- Al3As2InP2 (Pmm2, No. 25): GFN1-xTB (tight binding) cell volume V (8 atoms) 181.3 Å³
- trigonal lithium sodium sulfate: r2SCAN meta-GGA conventional cell volume (42 atoms) 491.4 Å³, volume per atom 11.70 Å³
- PPaPt (P-6m2, No. 187): r2SCAN meta-GGA unit cell volume (Z = 1) 56.88 Å³
- Cu3Ir (Pm-3m): DFT (PBEsol) unit cell volume 48.20 Å³, number of formula units Z 1
- Ca2O4Ti (Pnma, No. 62): r²SCANh unit cell volume 411.9 Å³, number of formula units Z 4
- geikielite (magnesium metatitanate): MACE-MPA-0 (machine-learned potential) unit cell volume (hexagonal axes) 319.1 Å³, number of atoms in the cell 30
- Cd3STe2 (Cmc21, No. 36): SG4 unit cell volume 737.3 Å³, number of formula units Z 4
- chalcopyrite copper gallium selenide (I-42d, No. 122): PBE+D3(BJ) unit cell volume (Z = 4) 346.6 Å³
- Ni3In4 (C2/m): r2SCAN meta-GGA unit cell volume 250.3 Å³, number of formula units Z 2
- TiV2 (I4/mmm, No. 139): AM05 cell volume V 85.05 Å³, number of formula units Z 2
- MgNi2Zn (Fm-3m, No. 225): r2SCAN meta-GGA volume of the unit cell 198.7 Å³, number of formula units Z 4
- Cd3MgSTe3 (P3m1, No. 156): DFT (PBEsol) volume of the conventional unit cell (8 atoms) 247.9 Å³
- CaFe2Ge2Ni2Si2Y (P-4m2, No. 115): r2SCAN meta-GGA unit cell volume (10 atoms) 159.6 Å³
- ZrTeSe4 (C2/m): r²SCAN+rVV10 unit cell volume 322.4 Å³, number of formula units Z 2
- K2GeF6 (Fm-3m): SevenNet-l3i5 (machine-learned potential) volume of the unit cell (Z = 4) 587.4 Å³
- As2HgPt (R3m, No. 160): DFT (PBE) volume of the conventional unit cell (hexagonal axes, Z = 3) 304.5 Å³, volume per atom 25.38 Å³